Within r2SCAN, MnFe2Al3 (space group Cmmm) is found to have a volume of the unit cell of 157.6 Å³ and a number of formula units Z of 2. Within r2SCAN, Mo(PO$_{4}$)N (space group Cmc2$_{1}$, #36) is found to have a unit cell volume (28 atoms) of 401.0 Å³ and a volume per atom of 14.32 Å³. MgFe$_{2}$O$_{3}$ (space group I4/mmm, #139) was studied in PET-OMat-S (machine-learned potential), where its cell volume V equals 123.7 Å³, its number of atoms in the cell equals 12 and its volume per atom equals 10.31 Å³. Nb$_{2}$Tc$_{2}$C$_{3}$ (space group C2/m, #12) was studied in r2SCAN, where its volume of the conventional unit cell equals 166.9 Å³ and its number of atoms in the cell equals 14. Within PET-OMat-S (machine-learned potential), Mn$_{3}$Zn (space group I4/mmm, #139) is found to have a cell volume V (8 atoms) of 99.39 Å³ and a volume per atom of 12.42 Å³. Heusler CuAuZn$_{2}$ was studied in PBEsol, where its unit cell volume (Z = 4) equals 222.9 Å³. Within LDA, CaCN2 (space group C2/m) is found to have a cell volume V of 109.6 Å³, a number of atoms in the cell of 8 and a volume per atom of 13.70 Å³. CdHgZn$_{2}$SeS$_{3}$ (space group Pm, #6) was studied in MACE-MPA-0+D3(BJ) (machine-learned potential), where its cell volume equals 185.6 Å³ and its number of atoms in the cell equals 8. La$_{3}$Au$_{3}$As$_{4}$ (space group I-43d, #220) was studied in MACE-MPA-0 (machine-learned potential), where its unit cell volume (Z = 4) equals 971.4 Å³. Within PBEsol, Ta11Mo (space group Cmmm) is found to have a cell volume of 417.9 Å³, a number of atoms in the cell of 24 and a volume per atom of 17.41 Å³. Within r2SCAN, ordered Rb$_{0.5}$K$_{0.5}$H (space group R-3m, #166) is found to have a unit cell volume (hexagonal axes) of 297.6 Å³ and a number of atoms in the cell of 12. Within r2SCAN+rVV10, MnCrO$_{3}$(OH) (space group P2$_{1}$, #4) is found to have a volume of the unit cell (14 atoms) of 115.6 Å³ and a volume per atom of 8.260 Å³. FeWO4Cl (space group P4/nmm) was studied in r2SCAN+rVV10, where its unit cell volume equals 228.3 Å³ and its number of formula units Z equals 2. Within SevenNet-l3i5 (machine-learned potential), zinc-blende aluminium phosphide (space group F-43m, #216) is found to have a volume of the conventional unit cell (8 atoms) of 166.4 Å³. Within r2SCAN+U, VTcCl4F2 (space group C2/m) is found to have a unit cell volume (16 atoms) of 336.5 Å³. Within r2SCAN, La$_{2}$CuIrO$_{6}$ (space group C2/m, #12) is found to have a cell volume of 252.6 Å³ and a number of formula units Z of 2.